ordered Rb2S0.5Se0.5 [R-3m, rhombohedral] by r2SCAN => unit cell volume (hexagonal axes, 18 atoms) 743.3 Å³, volume per atom 41.30 Å³
MgSnTe2 [P4/mmm, tetragonal] by MACE-MPA-0 (machine-learned potential) => cell volume 119.9 Å³, number of formula units Z 1
In3Ga2AsSb4 [R3m, rhombohedral] by PBE => volume of the conventional unit cell (hexagonal axes) 975.6 Å³, number of formula units Z 3
Cs2CaTe2 [Ibam, orthorhombic] by r²SCAN+rVV10 => unit cell volume (Z = 4) 981.6 Å³, volume per atom 49.08 Å³
Hf8Ti24CuC20S16 [R3m] by r2SCAN => unit-cell volume (hexagonal axes) 2759 Å³, number of atoms in the cell 207
MoGe2C3 [P63mc] by PET-OMat-S (machine-learned potential) => conventional cell volume 150.1 Å³, number of formula units Z 2, volume per atom 12.51 Å³
Mg2MoPt3 [P4/mmm, tetragonal] by r2SCAN => conventional cell volume 92.23 Å³, number of formula units Z 1, volume per atom 15.37 Å³
CsMoO2F3 [Imma, orthorhombic] by r²SCAN+rVV10 => unit cell volume 494.2 Å³, number of atoms in the cell 28, volume per atom 17.65 Å³
GaInO3 [R3m] by LDA => unit cell volume (hexagonal axes, Z = 3) 176.0 Å³
SnGe2Si5 [Pm, monoclinic] by GFN1-xTB (tight binding) => cell volume V 188.9 Å³, number of formula units Z 1
BaMnF4 [Cmc21] by PBE => volume of the unit cell 396.7 Å³, number of formula units Z 4
ordered Mg0.5Zn0.5Se [P3m1, trigonal] by PET-OMAD-S (machine-learned potential) => unit-cell volume (4 atoms) 96.98 Å³
Ba4TiAs4 [P4_2/nmc, tetragonal] by r²SCAN+rVV10 => conventional cell volume 609.5 Å³, number of formula units Z 2
TaVCrRu [P4mm, tetragonal] by MACE-MPA-0 (machine-learned potential) => volume of the unit cell 56.74 Å³, number of atoms in the cell 4
CoPd2PtTe6 [R-3, rhombohedral] by HISS => unit cell volume (hexagonal axes, 30 atoms) 683.6 Å³
Hf3Rh [Pm-3n, cubic] by r2SCAN => unit cell volume (8 atoms) 153.5 Å³